Calculations on Ta4Pd (Fmmm) with PBEsol+DMFT yield an electronic heat capacity coefficient γ of 12.405 mJ/(mol K²).

Calculations on Co3Al2 (R-3m) (+1.6% uniaxial strain along [0001], other dimensions held) with PBEsol+DMFT yield an electronic heat capacity coefficient γ of 51.45 mJ/(mol K²).

Calculations on Zr4RuAlC2 (P-6m2) with PBEsol+DMFT yield an electronic heat capacity coefficient γ of 12.176 mJ/(mol K²).

With PBEsol+DMFT, we obtain for Nb6AlGa (Pm-3) an electronic heat capacity coefficient γ of 34.568 mJ/(mol K²).